Cs3Cd2VSe6 (C2/c), start: r²SCAN / derived from DFT (r²SCAN) / starting DFT (r2SCAN) gap for G0W0: 1.04 eV